compound & space group & method & result \\
\hline
triclinic SrIn$_2$CrF$_8$ & P-1, triclinic & r2SCAN+U & energy separation between the spin-up and spin-down valence band maxima 0.94 eV; onset of opposite-spin states above the bottom of the conduction band 0.05 eV \\
tetragonal BaIn$_2$Te$_4$ & P4/nbm, tetragonal & r2SCAN+rVV10 & d$_{NN}$(In–Te) 2.82 Å; d$_{NN}$(Ba–Te) 3.62 Å \\
rhombohedral Mg$_3$ZrCo$_8$ & R3m, rhombohedral & r2SCAN & Zr atomic magnetic moment μ(Zr) -0.42 μB \\
tetragonal ZrPd$_9$Al$_2$ & P4/mmm, tetragonal & r2SCAN & elastic shear modulus 64.6 GPa; tensile modulus 173 GPa; Poisson ratio 0.34; mass density 10.2 g/cc; B 182 GPa; A$_U$ 1.3 \\
tetragonal ScAsTe & P4/nmm, tetragonal & HSE06 & computed VBM–CBM gap 0.00 eV \\
monoclinic La$_2$MgNiO$_6$ & C2/m, monoclinic & r2SCAN+U & Frohlich constant for electrons 2.17; electron polaron stabilization energy 119 meV; polaron mass for electrons 1.8 m₀; hole polaron coupling constant (Froehlich alpha) 3.37; binding energy E$_{pol}$ of a hole polaron 189 meV; average ħω_LO 53 meV \\
Sc4Mg2Zr & Cmmm & r2SCAN & volume per atom 24.5 Å³ per atom \\
orthorhombic Sr$_2$PdF$_6$ & Cmce, orthorhombic & r2SCAN & B$_0$ 72 GPa \\